## tetragonal silver antimonide Ag8Sb [I4/mmm], (100) slab, slab thickness = 8.7 Å
optPBE-vdW results
remark: doubtful
work function: 4.49 eV

## Pd21Ge8 [I41/a], (110) surface, ending in Pd over Ge
r2SCAN results
work function: 4.60 eV

## trigonal intermetallic Hf2Pt3Zn [P-3m1], (01-12) slab
r2SCAN results
work function: 4.28 eV

## Eu5Sn3H [I4/mcm], (001) surface, ending in half a plane of SnH over 2 Eu
r2SCAN results
work function: 3.44 eV

## rhombohedral intermetallic HgIn [R-3m], (01-12) slab, HgIn termination above HgIn
r2SCAN results
work function: 4.03 eV

## hexagonal calcium vanadium boride CaVB4 [P6/mmm], (11-20) slab, slab thickness = 9.1 Å
r2SCAN+rVV10 results
work function: 3.40 eV

## tetragonal tantalum molybdenum nickel germanide Ta4Mo2Ni16Ge7 [I4/mmm], (001) slab, spin polarization neglected
r2SCAN results
work function: 4.90 eV

## orthorhombic molybdenum iron boride MoFe2B4 [Immm], (011) slab, a half-occupied layer of Mo termination above Fe
r2SCAN results
work function: 4.29 eV

## Mg5Pd6Si [Cmmm], (001) surface, ending in 3 Mg over 3 Pd
r2SCAN results
work function: 3.10 eV

## trigonal intermetallic BaSr [P-3m1], (10-10) slab, slab thickness = 14.7 Å
r2SCAN+SOC results
work function: 2.37 eV

## monoclinic intermetallic Ti3W [P21/m], (001) slab, Ti termination above Ti and TiW
r2SCAN results
work function: 3.24 eV

## orthorhombic neodymium zirconium chromium boride NdZrCrB6 [Pbam], (311) slab
r2SCAN results
work function: 3.77 eV

## tetragonal zirconium telluride Zr3Te [P4/mmm], (110) slab, slab thickness = 7.8 Å
HISS results
work function: 3.74 eV

## ScZr2Sn [Cmcm], (110) surface
r2SCAN results
work function: 4.05 eV

## trigonal magnesium yttrium platinum silicide MgYPt2Si2 [P-3m1], (11-20) slab, slab thickness = 10.5 Å
v2-sregTM results
work function: 4.26 eV

## Ba3Al2Ge2 [Immm], (011) surface, ending in Ba over Ge
r2SCAN results
work function: 2.14 eV

## cubic platinum aluminum silicide PtAlSi [F-43m], (110) slab, a half-occupied layer of PtAlSi termination above PtAlSi
r2SCAN results
work function: 4.71 eV

## tetragonal yttrium indium selenide Y5InSe4 [I4/m], (110) slab, slab thickness = 12.9 Å
r2SCAN results
work function: 2.44 eV

## tetragonal titanium niobium antimonide Ti5NbSb2 [P-4m2], (100) slab, Ti termination above TiNbSb
r2SCAN results
work function: 3.30 eV

## orthorhombic intermetallic CrFe3Al2 [Cmmm], (021) slab, Al termination above Fe
r2SCAN results
work function: 4.49 eV

## tetragonal intermetallic TiAu2Al [P4/mmm], (110) slab, slab thickness = 8.6 Å
PBEsol results
work function: 4.41 eV

## triclinic palladium germanide Pd4Ge [P-1], (113) slab
RPBE results
work function: 4.70 eV

## silver molybdenum bromide Ag2MoBr6, neutral Ag antisite on the Mo site in a sheet, 36 atoms per supercell
PBEsol results
work function: 5.95 eV

## tetragonal intermetallic LaY5Al4 [P4/mmm], (110) slab, slab thickness = 10.0 Å
HSE06 results
work function: 3.26 eV

## tetragonal niobium ruthenium boride Nb2RuB2 [P4/mnc], (212) slab
r2SCAN results
work function: 4.23 eV

## SrNi2P2 [I4/mmm], (001) surface, ending in P over 2 Ni
r2SCAN results
work function: 5.00 eV

## rhombohedral Ni3Se2 [R32], (11-20) surface, ending in half a plane of Ni over 2 Ni
r2SCAN results
work function: 4.60 eV

## CuTeSe [P213], (100) surface
RPBE results
work function: 4.78 eV

## W2Ni3Si [P63/mmc], (21-30) surface
r2SCAN results
work function: 4.57 eV

## cubic intermetallic TmNi4Cd [F-43m], (110) slab, 2 Ni termination above TmNi2Cd
r2SCAN results
work function: 4.10 eV

## NiGa5 [I4/mcm], (001) surface, ending in half a plane of Ga over 2 Ga
r2SCAN results
work function: 4.76 eV

## tetragonal intermetallic Pr2Pd2In [P4/mbm], (110) slab, Pr termination above 2 In
r2SCAN results
work function: 3.16 eV